Computed values

Task: estimate the MS-B86bl result for Ba2Ag [Amm2].
Answer: formation energy from the elements -0.1 eV per atom

Task: estimate the r2SCAN+rVV10 result for ReTeSeCl₄ [I4̄].
Answer: formation energy from the elements -0.8 eV per atom

Task: estimate the DFT-r2SCAN result for LaIr3Si2 [P6/mmm].
Answer: formation energy from the elements -1.0 eV per atom

Task: estimate the r2SCANh result for SrCaHf2Ta4O12 [Pmm2].
Answer: formation energy from the elements -3.2 eV per atom

Q: What does PET-MAD-S 1.6+D3(BJ) (machine-learned potential) give for GaLiSe₂ [P4̄m2]?
A: The formation energy from the elements is -1.0 eV per atom.

Task: estimate the DFT-r2SCAN result for Zn₂Cd₂CaSe₅ [R3m].
Answer: formation energy from the elements -1.0 eV per atom

Q: What does DFT (LDA) give for kesterite Cu2CdGeSe4 [I-4] (remark: doubtful: it includes the strain energy of another functional's geometry)?
A: The formation energy from the elements is -0.3 eV per atom.

Task: estimate the DFT-HSE06 result for ordered Ga₀.₃₇₅Al₀.₆₂₅As₀.₇₅Sb₀.₂₅ [R3m].
Answer: formation energy from the elements -0.5 eV per atom

Task: estimate the r2SCAN+rVV10 result for C₁₂H₁₉N₅O₂ [P1̄].
Answer: formation energy from the elements -0.1 eV per atom

Task: estimate the r2SCAN+rVV10 result for ThCu₂RbCl₈ [P1̄].
Answer: formation energy from the elements -1.7 eV per atom

Task: estimate the DFT-r2SCAN result for HgK₂F₄ [Fdd2].
Answer: formation energy from the elements -2.4 eV per atom

Q: What does DFT-HSE06 give for AuAg₃Sr₄P₂Sb₂ [Imm2]?
A: The formation energy from the elements is -0.8 eV per atom.

Task: estimate the DFT-HSE06 result for Ti3MoN4 [Pm-3m].
Answer: formation energy from the elements -1.4 eV per atom

Task: estimate the DFT-r2SCAN result for Al₂S₃ [Cc].
Answer: formation energy from the elements -1.2 eV per atom
When Al2S3 (P61) is measured, the formation enthalpy is -172.9 kcal/mol (298 K, combustion microbomb calorimetry).

Task: estimate the DFT-r2SCAN result for Cd₃NaCs₄F₁₂ [Im3̄m].
Answer: formation energy from the elements -2.7 eV per atom

Task: estimate the DFT-r2SCAN result for CuYOTe [P4/nmm].
Answer: formation energy from the elements -2.0 eV per atom